Calculated properties

LaVF6 [Fm-3m]
functional: r2SCAN+U
rate of change of the band gap with pressure: -13.0 meV/GPa
calculated hydrostatic deformation potential of the gap (dE_g/dlnV): 1.05 eV
calculated dE_g^dir/d ln V: 0.62 eV
logarithmic volume derivative of the magnetic moment: 0.04
incompressibility K: 80.9 GPa

Ba3Sn2S7 [P21/c]
functional: DFT-HSE06
ε∞: 4.72
optical index n: 2.17
birefringence: 0.034
normal-incidence reflectance below the band gap: 0.137
electronic part of the polarisability (αel): 45.6 Å³ per formula unit

Ti3N2 [P-3m1]
functional: DFT-r2SCAN
volume: 11.3 Å³/atom

intermetallic VNi6Zn3 [P2_1/m, #11]
functional: DFT-r2SCAN
closest V–Ni contact distance: 2.39 Å
smallest nickel–nickel separation d_min: 2.42 Å
closest Ni–Zn contact distance: 2.44 Å